Calculated properties

Q: What does MACE-MPA-0 (machine-learned potential) give for Sc2Si3Ge (R-3m)?
A: The cell volume V (hexagonal axes) is 312.6 Å³, the number of atoms in the cell is 18 and the volume per atom is 17.37 Å³.

Task: estimate the r2SCAN meta-GGA result for Ga8As7N (F-43m).
Answer: cell volume V (Z = 4) 1352 Å³ and volume per atom 21.12 Å³

Task: estimate the r2SCAN meta-GGA result for ZrTi2Ni4As4 (Pm).
Answer: cell volume V 165.1 Å³ and number of formula units Z 1

Task: estimate the DFT (PBEsol) result for Li2GeWS6 (R3).
Answer: cell volume V (hexagonal axes) 564.2 Å³, number of formula units Z 3 and volume per atom 18.81 Å³

Q: What does r²SCAN+rVV10 give for AgScSe2 (P-3m1)?
A: The cell volume V is 85.68 Å³ and the number of formula units Z is 1.

Task: estimate the MACE-MPA-0 (machine-learned potential) result for BiSbGeO5 (Cm).
Answer: cell volume V (32 atoms) 489.6 Å³ and volume per atom 15.30 Å³

Task: estimate the r2SCAN meta-GGA result for rock-salt BaTe (Fm-3m).
Answer: cell volume V (Z = 4) 352.1 Å³ and volume per atom 44.01 Å³

Task: estimate the DFT (PBE) result for Ni2RhAl3 (P4/mmm).
Answer: cell volume V (6 atoms) 75.66 Å³

Q: What does DFT (PBE) give for NaLiBa2Pd2H6 (P-3m1)?
A: The cell volume V is 185.9 Å³ and the number of formula units Z is 1.

Task: estimate the DFT (PBEsol) result for W3Zn2CdMg6 (Fmmm).
Answer: cell volume V 815.2 Å³, number of formula units Z 4 and volume per atom 16.98 Å³

Task: estimate the DFT (PBEsol) result for CdGa4Sb4Te (R3m).
Answer: cell volume V (hexagonal axes, Z = 3) 887.6 Å³

Q: What does DFT (PBE) give for SrGa2Sn2 (Imm2)?
A: The cell volume V is 274.5 Å³ and the number of formula units Z is 2.

Q: What does r2SCAN meta-GGA give for TaNb3O10 (P1)?
A: The cell volume V is 168.7 Å³ and the number of formula units Z is 1.

Task: estimate the r2SCAN meta-GGA result for KNO2 (Imm2).
Answer: cell volume V (Z = 2) 147.4 Å³

Q: What does r2SCAN meta-GGA give for NiAs-type CrSb?
A: The cell volume V is 83.52 Å³ and the number of formula units Z is 2.

Q: What does WC give for Cu2AlGaS2Se2 (C2)?
A: The cell volume V is 323.9 Å³ and the number of formula units Z is 2.

Task: estimate the DFT-LDA result for GeLuScTiO6 (R3).
Answer: cell volume V (hexagonal axes) 356.6 Å³ and number of formula units Z 3

Task: estimate the PET-OMat-S (machine-learned potential) result for NpCo2Ge2 (I4/mmm).
Answer: cell volume V (Z = 2) 158.5 Å³

Task: estimate the CHGNet 0.3.0 (machine-learned potential) result for KRbPt2O3 (R-3m).
Answer: cell volume V (hexagonal axes, Z = 3) 631.0 Å³

Task: estimate the r2SCAN meta-GGA result for MgV2O6 (I4/mmm).
Answer: cell volume V (Z = 4) 990.7 Å³

Q: What does DFT-LDA give for face-centered cubic Pd?
A: The cell volume V (4 atoms) is 56.86 Å³ and the volume per atom is 14.22 Å³.

Task: estimate the DFT (PBEsol) result for AlB2-type ScB2.
Answer: cell volume V (Z = 1) 29.43 Å³

Task: estimate the MACE-MPA-0 (machine-learned potential) result for LaScO3 (R-3c).
Answer: cell volume V (hexagonal axes, 30 atoms) 404.6 Å³ and volume per atom 13.49 Å³

Q: What does r2SCAN meta-GGA give for AuGaZrO4 (C2/m)?
A: The cell volume V is 1763 Å³ and the number of atoms in the cell is 140.

Task: estimate the DFT (PBEsol) result for In3Sn (C2/m).
Answer: cell volume V (8 atoms) 207.1 Å³

Task: estimate the r2SCAN meta-GGA result for Sc4PdSnO (Cmcm).
Answer: cell volume V 535.9 Å³ and number of atoms in the cell 28

Task: estimate the DFT (PBEsol) result for SrPb4Se4S (Immm).
Answer: cell volume V (20 atoms) 563.9 Å³

Task: estimate the r2SCAN meta-GGA result for TiMnAs (Pnma).
Answer: cell volume V (12 atoms) 175.1 Å³ and volume per atom 14.59 Å³

Q: What does r2SCAN meta-GGA give for MnO (Pmn21)?
A: The cell volume V is 214.9 Å³ and the number of atoms in the cell is 16.

Task: estimate the DFT (PBEsol) result for WRhCu4 (F-43m).
Answer: cell volume V 291.4 Å³ and number of atoms in the cell 24

Q: What does HSE06 hybrid DFT give for K7As3 (P-6m2)?
A: The cell volume V is 354.8 Å³, the number of formula units Z is 1 and the volume per atom is 35.48 Å³.

Task: estimate the DFT (PBEsol) result for hexagonal NbB2.
Answer: cell volume V 27.27 Å³ and number of atoms in the cell 3